Calculated properties

Within r²SCAN with HSE06 band edges, La on Ba's site in Ba5Si2N6 (space group P212121) (site 4a at 0.09 0.63 0.01, in equilibrium with the phases into which the crystal would decompose) (remark: further charges may be stable) is found to have a formation energy E$_f$ of the defect with charge +1 for a Fermi level at the top of the valence band of -1.27 eV and a formation energy E$_f$ of the defect with charge -1 for a Fermi level at the top of the valence band of 3.48 eV.
Aluminum substituting for silicon in monoclinic ZnSiO$_3$ pyroxene (in the growth environment that most promotes this defect) was studied in r²SCAN with HSE06 band edges (remark: further charges may be stable), where its formation energy E$_f$ of the defect with charge +1 for a Fermi level at the top of the valence band equals 2.29 eV, its formation energy E$_f$ of the defect with charge 0 for a Fermi level at the top of the valence band equals 1.99 eV and its formation energy E$_f$ of the defect with charge -1 for a Fermi level at the top of the valence band equals 3.65 eV.